First-principles data

compound; symmetry; theory; Drude plasma frequency [eV]; Fermi-surface rms average of vF [×10⁵ m/s]; ρ0 × λ [×10⁻¹⁶ Ω m²]; smallest principal plasma frequency [eV]; maximum plasma frequency [eV]; ρλ product along the best axis [×10⁻¹⁶ Ω m²]
Ta5Ru6In; P2/m; DFT (r2SCAN); 3.36; 3.28; 15.2; 2.59; 4.50; 8.77
AgPt2Te3; P-3m1; DFT (r2SCAN); 1.26; 3.08; 124; 1.07; 1.34; 116
Y2PtGa; P4/mmm; DFT (r2SCAN); 4.72; 6.29; 14.7; 4.64; 4.86; 13.6
La5Au2Bi; I4/mcm; DFT (r2SCAN); 2.17; 2.47; 27.7; 1.80; 2.34; 24.4
Fe7Co4Ga; P-1; DFT (r2SCAN); 5.38; 5.47; 11.8; 5.23; 5.60; 10.9
AgMg5Se6; C2/m; DFT (r2SCAN); 1.68; 2.19; 43.3; 1.12; 2.18; 30.3
Pd3Te4; C2/m; DFT (r2SCAN); 4.03; 5.81; 18.9; 3.65; 4.70; 14.6
Ca2LaGaO; P4/mmm; DFT (r2SCAN); 1.18; 2.76; 113; 0.77; 1.34; 96.5
Ba6RhPdAu2; R3; DFT (r2SCAN); 1.95; 2.84; 40.6; 1.88; 2.09; 38.8
Sc5Zn2Sb; I4/mcm; DFT (r2SCAN); 1.77; 1.87; 32.6; 1.63; 2.03; 24.3
Rb2CuCrS4; Fddd; r2SCAN+rVV10; 0.99; 1.35; 78.7; 0.31; 1.50; 38.1
Sr2Pt; Pnnm; DFT (r2SCAN); 1.52; 3.55; 85.8; 1.41; 1.68; 82.4
Zr4AlC2S; P-6m2; DFT (r2SCAN); 2.95; 4.95; 28.7; 1.81; 3.37; 22.3
Ta3Cr8Ga; P3m1; DFT (r2SCAN); 2.79; 2.81; 19.4; 2.26; 3.02; 17.7
AgAu2; Pnma; DFT (r2SCAN); 7.43; 11.9; 11.2; 6.88; 7.70; 10.6
Sr2Ga3Ge4; Cmce; DFT (r2SCAN); 3.87; 6.24; 22.3; 2.51; 4.72; 15.8
Sc3PdPt2; P-3m1; DFT (r2SCAN); 5.86; 6.55; 9.59; 5.82; 5.94; 9.39
YAg2Sn3Se6; C2/m; r2SCAN+rVV10; 2.40; 4.10; 39.2; 2.29; 2.47; 37.2
Co3Al4; R-3m; DFT (r2SCAN); 3.20; 2.68; 15.3; 2.48; 3.51; 13.0
Ba6SbS2Cl3; C2/m; r2SCAN+rVV10; 2.88; 5.64; 34.4; 2.77; 2.94; 32.4
Sr2Ir; C2/m; DFT (r2SCAN); 2.63; 4.15; 30.7; 2.14; 3.37; 18.8
Nb6VCr; I4/mmm; DFT (r2SCAN); 5.37; 4.09; 7.52; 4.33; 5.82; 6.28
ScZr2AlN; P4/mmm; DFT (r2SCAN); 3.72; 3.83; 14.8; 3.58; 3.98; 13.1
BaCuBi; P-6m2; r2SCAN+rVV10; 0.65; 2.49; 409; 0.38; 0.75; 353
Ti8FeGa2; Immm; DFT (r2SCAN); 1.91; 1.94; 28.4; 1.20; 2.42; 18.8
NbVFe; Imma; DFT (r2SCAN); 3.76; 3.11; 12.0; 3.64; 3.94; 10.7
Y2ScIr2; P4/mbm; DFT (r2SCAN); 2.82; 3.52; 23.8; 2.79; 2.86; 23.7
ZrTe2; R-3m; r2SCAN+rVV10; 1.85; 4.67; 72.0; 0.78; 2.20; 52.9
Ti4MnIr5; P4/mmm; DFT (r2SCAN); 4.57; 4.05; 9.95; 2.06; 5.40; 7.15
Mg5In6Ga; Immm; DFT (r2SCAN); 7.57; 11.8; 10.5; 6.90; 7.96; 9.68
SrCu2InS4; I-42m; DFT (r2SCAN); 2.20; 2.79; 31.7; 1.17; 2.57; 23.9
CuCo2Se4; C2/m; DFT (r2SCAN); 2.81; 3.57; 26.0; 2.14; 3.14; 21.3